DFT results

[r²SCAN] cesium platinum uranium oxide CsPtUO6 (No. 74): resistivity–mean free path product along the worst axis = 79.6 ×10⁻¹⁶ Ω m²
[r²SCAN] CaAu2ZnGa intermetallic (No. 119): Ca-3d N(EF) per eV per Ca atom = 0.49, Au-5d N(EF) per eV per Au atom = 0.092, Zn-3d N(EF) per eV per Zn atom = 0.008, Ga-4s N(EF) per eV per Ga atom = 0.079, Ga-4p N(EF) per eV per Ga atom = 0.66
[r²SCAN] zinc-blende InP (F-43m), Cd on In's site next to S on P's site: E_bind (energy released on pairing) for Cd_In (q = -1) + S_P (q = +1) -> (Cd_In-S_P) (q = 0) = 0.51 eV
[vdW-DF2] double perovskite In2MnNiO6, (010) surface plane, 5.3 Å slab: surface EA = 5.67 eV
[r²SCAN+rVV10] YPoI (No. 59): electron mass parallel to the b-axis = 0.42 mₑ, effective electron mass in the a direction = 0.68 mₑ, electron mass parallel to the c-axis = 1.2 mₑ
[r²SCAN+rVV10] AgPS4 (No. 2): zz component of the P electric-field-gradient tensor in its principal axis system = -1.04 ×10²¹ V/m², asymmetry parameter η of the P EFG tensor = 0.72
[r²SCAN] strontium samarium copper sulfide SrSmCuS3 (No. 62) (remark: 4f levels left out): slope of Eg versus pressure = -9.4 meV/GPa, calculated band gap volume deformation potential = 0.53 eV, calculated direct-gap volume deformation potential aV = 0.53 eV, B = 57.1 GPa
[GGA-PBEsol] BaPt2B2C (I4/mmm): lowest zone-center optical phonon frequency (negative if imaginary) = 101.0 1/cm, e-ph resistivity at room temperature (I ∥ ab) = 15.39 micro-ohm cm, 300 K lattice-scattering resistivity along c = 15.38 micro-ohm cm, λe-ph = 0.203, electron mean free path at room temperature = 19.15 nm